Y6P5Bi [C2/m]
functional: r2SCAN meta-GGA
volume of the conventional unit cell: 582.1 Å³
number of formula units Z: 2
volume per atom: 24.26 Å³

SnSi4C [Imm2]
functional: DFT-LDA
conventional cell volume (12 atoms): 212.9 Å³

NbW3Si8 [C2/m]
functional: DFT (PBE)
unit cell volume: 334.4 Å³
number of formula units Z: 2

B3AsS6 [R3]
functional: r2SCAN meta-GGA
unit cell volume (hexagonal axes, 30 atoms): 857.7 Å³
volume per atom: 28.59 Å³

Tl2CuBeCl6 [P21/m]
functional: r2SCAN+rVV10
unit cell volume (Z = 2): 497.2 Å³

CrB-type PrNi
functional: OFR2
cell volume: 172.9 Å³
number of atoms in the cell: 8

Nb2TiVO8 [Cmm2]
functional: r2SCAN meta-GGA
unit cell volume (Z = 2): 267.3 Å³

ZrSi2O6 [C222]
functional: DFT (PBE)
conventional cell volume: 314.0 Å³
number of formula units Z: 2

Li3SbS4 [I-42m]
functional: SevenNet-l3i5 (machine-learned potential)
unit cell volume (16 atoms): 359.6 Å³
volume per atom: 22.48 Å³

KLa(NH2)4 [C2/c]
functional: r2SCAN meta-GGA
conventional cell volume (Z = 4): 678.2 Å³
volume per atom: 12.11 Å³

BaZrN2 [R-3m]
functional: DFT (PBEsol)
volume of the unit cell (hexagonal axes): 185.8 Å³
number of formula units Z: 3

Fe4SeTe3 [P4mm]
functional: PBE+D3(BJ)
cell volume V: 156.8 Å³
number of formula units Z: 1
volume per atom: 19.60 Å³

BaSiB2O6 [P1]
functional: r2SCAN meta-GGA
unit cell volume: 109.6 Å³
number of atoms in the cell: 10

Sn3Bi2 [Pn-3m]
functional: DFT (PBEsol)
unit cell volume (10 atoms): 373.7 Å³

YBi2SbTe6 [P21/c]
functional: r2SCAN+rVV10
volume of the conventional unit cell (40 atoms): 1388 Å³

YCu2 [P6/mmm]
functional: r2SCAN meta-GGA
volume of the unit cell (3 atoms): 54.57 Å³
volume per atom: 18.19 Å³

LaHg2I3 [Cmcm]
functional: r2SCAN+rVV10
unit-cell volume (Z = 4): 897.6 Å³
volume per atom: 37.40 Å³

HfNb2N3 [I4/mmm]
functional: r2SCAN meta-GGA
volume of the conventional unit cell: 133.7 Å³
number of formula units Z: 2

Hg4Cu3 [I4/mmm]
functional: optPBE-vdW
volume of the unit cell: 264.2 Å³
number of atoms in the cell: 14

MnAu2 [I4/mmm]
functional: DFT (PBEsol)
unit-cell volume: 95.93 Å³
number of formula units Z: 2

Zn2STe [R3m]
functional: PET-OMAD-S (machine-learned potential)
cell volume (hexagonal axes): 281.7 Å³
number of formula units Z: 3

CdAl2GeN4 [I-42m]
functional: PET-OMat-S (machine-learned potential)
unit-cell volume: 191.9 Å³
number of formula units Z: 2

MnP-type NiSi [Pnma]
functional: GFN1-xTB (tight binding)
remark: doubtful: it relaxed to a cell whose proportions differ from the given one's by over 8%
conventional cell volume: 111.3 Å³
number of formula units Z: 4

Ag5SbO4Se [P4/nmm]
functional: r2SCAN meta-GGA
conventional cell volume (Z = 2): 380.8 Å³
volume per atom: 17.31 Å³

Hf2InC MAX phase
functional: SOGGA
volume of the conventional unit cell: 136.7 Å³
number of formula units Z: 2

V4Co2Ni3 [Fmm2]
functional: PET-OMat-S (machine-learned potential)
volume of the conventional unit cell (36 atoms): 420.9 Å³
volume per atom: 11.69 Å³

brezinaite (Cr3S4)
functional: r2SCAN+rVV10
conventional cell volume: 232.1 Å³
number of atoms in the cell: 14

LiFePb2O6 [R3]
functional: MACE-MPA-0 (machine-learned potential)
unit cell volume (hexagonal axes, 30 atoms): 381.1 Å³

Pb4MgS5 [R-3m]
functional: AM05
cell volume V (hexagonal axes, Z = 3): 724.8 Å³
volume per atom: 24.16 Å³

Ag2Au7Ga2 [Immm]
functional: r2SCAN meta-GGA
cell volume V (Z = 2): 389.0 Å³
volume per atom: 17.68 Å³

ErNiAl4 [Cmcm]
functional: r2SCAN meta-GGA
unit cell volume: 402.2 Å³
number of atoms in the cell: 24
volume per atom: 16.76 Å³

Ba2PbSiSe6 [C2]
functional: LAK
unit cell volume: 660.9 Å³
number of atoms in the cell: 20
volume per atom: 33.05 Å³